DFT results

crystal; symmetry; theory; remark; magnetic moment per formula unit [μB]
monoclinic Na4CuO3; Cc, No. 9; r²SCAN+U+rVV10; the magnetic order is undecided; 1.00
tetragonal Cd4N2Se; I-4, No. 82; HSE06; -; 0.00
rhombohedral Ge4TeSe3; R-3m, No. 166; r²SCAN+rVV10; -; 0.00
triclinic Li2Ni3Co2O8; P-1, No. 2; r2SCAN; -; 0.00